* MAB phase AlMn$_2$B$_2$: r2SCAN (remark: metallic, and in good metals electrons carry most of the heat) Pugh ratio (K/G) 0.98, longitudinal acoustic velocity 7.68 km s⁻¹, shear sound velocity 5.05 km s⁻¹, v$_m$ 5.53 km s⁻¹, θ$_{Debye}$ 774 K, minimum lattice thermal conductivity κ$_{min}$ 2.2 W/mK
* RhAg$_2$SrF$_8$ [P2/m, no. 10]: r2SCAN (remark: metallic, and in good metals electrons carry most of the heat) Pugh ratio (K/G) 2.80, longitudinal acoustic velocity 3.90 km s⁻¹, shear sound velocity 1.92 km s⁻¹, v$_m$ 2.15 km s⁻¹, θ$_{Debye}$ 265 K, minimum lattice thermal conductivity κ$_{min}$ 0.73 W/mK